DFT results

Q: What does r2SCAN meta-GGA give for a neutral zinc vacancy defect (site 8 of 8) in Zn₈S₃Te₅ in Pm (32-atom supercell) (remark: doubtful: the moment doesn't fit the electron count, so bands are partly filled on this k-mesh)?
A: The net magnetic moment of the simulation cell (spin only) is 0.563 μB and the highest spin moment of any atom is 0.163 μB.